Q: What does r²SCAN+rVV10 give for monoclinic Ba8 N2 Pt1 (C2/m)?
A: The volume of the unit cell is 1103 Å³ and the number of formula units Z is 2.